Computed values

r²SCAN predicts that La6MgZn2 (Immm, orthorhombic) has a unit cell volume (Z = 4) of 1146 Å³.
PET-MAD-S 1.6+D3(BJ) (machine-learned potential) gives As4S5 (P21/m) a conventional cell volume (18 atoms) of 454.7 Å³.
vdW-DF-cx predicts that YAuAg (Cmcm) has a conventional cell volume (12 atoms) of 251.0 Å³.
GGA-PBEsol gives BaH2 (Fm-3m, cubic) a unit cell volume (12 atoms) of 242.8 Å³.
PET-MAD-S 1.6 (machine-learned potential) predicts that Ge2W (I4/mmm, tetragonal) has a unit cell volume of 90.12 Å³, a number of formula units Z of 2 and a volume per atom of 15.02 Å³.
GGA-PBE gives Si5Sn7 (P3m1, trigonal) a unit cell volume of 356.1 Å³, a number of atoms in the cell of 12 and a volume per atom of 29.67 Å³.
r²SCAN+rVV10 gives In3SeTe2 (I4/mmm, tetragonal) a cell volume V of 337.2 Å³, a number of formula units Z of 2 and a volume per atom of 28.10 Å³.
r²SCAN gives GaNSc2V (P4/mmm, tetragonal) a cell volume (Z = 1) of 76.80 Å³.